Computed values

## Sc2MgO4 in R3m
DFT-LDA results
volume of the conventional unit cell (hexagonal axes, 21 atoms): 247.2 Å³
volume per atom: 11.77 Å³

## Ir5Al3 in P4/mmm
r²SCAN results
volume of the conventional unit cell (Z = 1): 109.8 Å³

## CaMgS2 in R-3m
GGA-PBEsol results
volume of the conventional unit cell (hexagonal axes, 12 atoms): 237.5 Å³
volume per atom: 19.79 Å³

## Y3CdAlS7 in P63
DFT-LDA results
cell volume V (Z = 2): 474.9 Å³

## Ba2SnGeF12 in C2/m
GGA-PBEsol results
unit cell volume: 462.1 Å³
number of formula units Z: 2
volume per atom: 14.44 Å³

## TlV3O8 in P21/m
r2SCAN+rVV10 results
unit-cell volume: 314.4 Å³
number of formula units Z: 2

## AgBiHgI6 in R3
r2SCAN+rVV10 results
unit cell volume (hexagonal axes, 27 atoms): 1001 Å³

## AlIn3As4 in P-43m
PW91 results
volume of the unit cell: 222.0 Å³
number of formula units Z: 1
volume per atom: 27.76 Å³

## Ca2CuO3 in Immm
revPBE results
unit-cell volume (Z = 2): 157.8 Å³
volume per atom: 13.15 Å³

## CuAsS in P-3m1
GGA-PBEsol results
cell volume V: 112.8 Å³
number of formula units Z: 2

## TiMnSe8 in P422
MACE-MPA-0 (machine-learned potential) results
volume of the unit cell (Z = 1): 231.3 Å³

## ZnTi4N3 in P63/mmc
r²SCAN results
conventional cell volume: 179.5 Å³
number of formula units Z: 2